{"compound": "I4/mcm Ta2Si(101) on I4/mcm W5Si3(100)", "method": "r2SCAN+rVV10", "work of separation per unit area [J/m2]": 3.46, "minimum distance across the interface d_min [angstrom]": 2.50, "work function of Ta2Si minus that of W5Si3 [eV]": -0.36}
{"compound": "Pm-3m BaMoO3(100) on Fm-3m Au(100), fit 2", "method": "r2SCAN+rVV10", "work of separation per unit area [J/m2]": 1.46, "minimum distance across the interface d_min [angstrom]": 3.55, "work function of BaMoO3 minus that of Au [eV]": -4.29}
{"compound": "SrPd2(111)/ZrB2(0001) junction", "method": "r2SCAN+rVV10", "work of separation per unit area [J/m2]": 3.65, "minimum distance across the interface d_min [angstrom]": 2.35, "work function of SrPd2 minus that of ZrB2 [eV]": -3.24}
{"compound": "Mg(0001)/PrMg2(111) junction", "method": "r2SCAN+rVV10", "work of separation per unit area [J/m2]": 1.59, "minimum distance across the interface d_min [angstrom]": 3.07, "work function of Mg minus that of PrMg2 [eV]": 0.611}
{"compound": "GaSb(111)B/MoSe2(0001) junction, lattice match 2", "method": "r2SCAN+rVV10", "work of separation per unit area [J/m2]": 0.288, "minimum distance across the interface d_min [angstrom]": 2.76, "dipole-induced potential shift at the interface [eV]": 0.312}
{"compound": "Al(100)/MnPd(001) junction", "method": "r2SCAN+rVV10", "work of separation per unit area [J/m2]": 4.45, "minimum distance across the interface d_min [angstrom]": 2.61, "work function of Al minus that of MnPd [eV]": -0.322}
{"compound": "YPt3(100)/SrBi2Ta2O9(100) junction", "method": "r2SCAN+rVV10", "remark": "this method failed a lab check: work of separation", "work of separation per unit area [J/m2]": 2.52}
{"compound": "ErMg(100)/LaCd(100) junction, lattice match 2", "method": "r2SCAN+rVV10", "work of separation per unit area [J/m2]": 2.21, "minimum distance across the interface d_min [angstrom]": 2.88, "work function of ErMg minus that of LaCd [eV]": -0.839}
{"compound": "Nb(110)/Ti5Si3(10−10)", "method": "r2SCAN+rVV10", "interface separation energy [J/m2]": 4.14, "effective work of adhesion min(W_sep, 2γ_metal) [J/m2]": 4.14, "Young contact angle θY [°]": 48, "vertical distance across the interface [angstrom]": 1.97}
{"compound": "P4bm Ba2TiSi2O8(100) on R-3 NiTiO3(0001)", "method": "r2SCAN+rVV10", "work of separation per unit area [J/m2]": 1.28, "minimum distance across the interface d_min [angstrom]": 1.99, "dipole-induced potential shift at the interface [eV]": -0.375}
{"compound": "CsCuO(110)/ZrS3(001) junction", "method": "r2SCAN+rVV10", "work of separation per unit area [J/m2]": 0.35, "minimum distance across the interface d_min [angstrom]": 3.51, "dipole-induced potential shift at the interface [eV]": -2.73}
{"compound": "Au(100)/FeGa3(001) junction, lattice match 2", "method": "r2SCAN+rVV10", "remark": "this method failed a lab check: work of separation", "work of separation per unit area [J/m2]": 2.58}
{"compound": "SiSe2(010)/Sr3SiO5(101) junction", "method": "r2SCAN+rVV10", "work of separation per unit area [J/m2]": 0.36, "minimum distance across the interface d_min [angstrom]": 2.25, "dipole-induced potential shift at the interface [eV]": 0.44}
{"compound": "Ti3B4(001)/cubic CdSe(110) junction, lattice match 2", "method": "r2SCAN+rVV10", "remark": "this method failed a lab check: work of separation", "work of separation per unit area [J/m2]": 1.70}
{"compound": "C2/m CuAl(11-2) on I-42d ZnCN2(110)", "method": "r2SCAN+rVV10", "remark": "this method failed a lab check: work of separation", "work of separation per unit area [J/m2]": 1.06}
{"compound": "CdTe(110)/orthorhombic BaTiO3(010) junction", "method": "r2SCAN+rVV10", "work of separation per unit area [J/m2]": 0.40, "minimum distance across the interface d_min [angstrom]": 2.20, "dipole-induced potential shift at the interface [eV]": 0.48}
{"compound": "SrO(100)/MgTe2O5(001) junction", "method": "r2SCAN+rVV10", "work of separation per unit area [J/m2]": 0.509, "minimum distance across the interface d_min [angstrom]": 2.11, "dipole-induced potential shift at the interface [eV]": -1.40}
{"compound": "WB(001)/InSb(110) junction", "method": "r2SCAN+rVV10", "remark": "this method failed a lab check: work of separation", "work of separation per unit area [J/m2]": 1.32}
{"compound": "bilayer VPS3", "method": "r2SCAN+rVV10", "remark": "this method failed a lab check: work of separation", "separation energy per unit area [J/m2]": 0.261}
{"compound": "Fm-3m ZrC(100) on Pm-3m LaMg(110)", "method": "r2SCAN+rVV10", "work of separation per unit area [J/m2]": 2.26, "minimum distance across the interface d_min [angstrom]": 2.23, "work function of ZrC minus that of LaMg [eV]": 0.73}
{"compound": "CaF2(110)/AlN(11-20) junction", "method": "r2SCAN+rVV10", "work of separation per unit area [J/m2]": 1.32, "minimum distance across the interface d_min [angstrom]": 1.77, "dipole-induced potential shift at the interface [eV]": -2.21}
{"compound": "W(110)/N-terminated ε-TaN-structured TaN(11−21)", "method": "r2SCAN+rVV10", "interface separation energy [J/m2]": 3.87, "effective work of adhesion min(W_sep, 2γ_metal) [J/m2]": 3.87, "Young contact angle θY [°]": 91, "vertical distance across the interface [angstrom]": 1.18}
{"compound": "RuSi(100)/rhombohedral InSe(0001) junction", "method": "r2SCAN+rVV10", "work of separation per unit area [J/m2]": 0.80, "minimum distance across the interface d_min [angstrom]": 2.47, "dipole-induced potential shift at the interface [eV]": 0.32}
{"compound": "Fm-3m CaO(100) on Pnma Ca2Si(001)", "method": "r2SCAN+rVV10", "work of separation per unit area [J/m2]": 0.560, "minimum distance across the interface d_min [angstrom]": 2.37, "dipole-induced potential shift at the interface [eV]": -1.47}
{"compound": "ZnAs(001)/Ca3V2O8(100) junction", "method": "r2SCAN+rVV10", "work of separation per unit area [J/m2]": 0.90, "minimum distance across the interface d_min [angstrom]": 2.04, "dipole-induced potential shift at the interface [eV]": 1.34}
{"compound": "RuO2(110)/LaSF(001) junction", "method": "r2SCAN+rVV10", "remark": "this method failed a lab check: work of separation", "work of separation per unit area [J/m2]": 1.06}
{"compound": "Ni3Se2(10-11)/hexagonal Co(0001) junction", "method": "r2SCAN+rVV10", "work of separation per unit area [J/m2]": 2.32, "minimum distance across the interface d_min [angstrom]": 2.34, "work function of Ni3Se2 minus that of Co [eV]": -0.449}
{"compound": "Sn(110)/HfB12(110) junction, lattice match 3", "method": "r2SCAN+rVV10", "work of separation per unit area [J/m2]": 1.92, "minimum distance across the interface d_min [angstrom]": 2.25, "work function of Sn minus that of HfB12 [eV]": -0.713}
{"compound": "In(101)/NbB2(10-11) junction", "method": "r2SCAN+rVV10", "work of separation per unit area [J/m2]": 1.67, "minimum distance across the interface d_min [angstrom]": 2.44, "work function of In minus that of NbB2 [eV]": -0.393}
{"compound": "BeS(110)/Si2CN4(100) junction", "method": "r2SCAN+rVV10", "work of separation per unit area [J/m2]": 0.910, "minimum distance across the interface d_min [angstrom]": 1.62, "dipole-induced potential shift at the interface [eV]": -0.0474}
{"compound": "Pb(111)/ZnO(11−20)", "method": "r2SCAN+rVV10", "remark": "this method failed a lab check: a work of adhesion's change between two substrates", "interface separation energy [J/m2]": 0.73, "effective work of adhesion min(W_sep, 2γ_metal) [J/m2]": 0.73, "Young contact angle θY [°]": 56}
{"compound": "P6/mmm ScB2(0001) on Fm-3m Al(111)", "method": "r2SCAN+rVV10", "work of separation per unit area [J/m2]": 3.60, "minimum distance across the interface d_min [angstrom]": 2.12, "work function of ScB2 minus that of Al [eV]": 1.52}